tetragonal barium rhodium platinum germanide Ba$_2$RhPtGe in P4/nmm | r2SCAN | energy above hull 30 meV/atom | cohesive energy 4.60 eV/atom | states at Fermi level 0.36 per eV per atom | unenhanced Sommerfeld coefficient 4.20 mJ/(mol K²) | density 7.42 g/cm³ | formation energy with spin-orbit coupling -0.754 eV/atom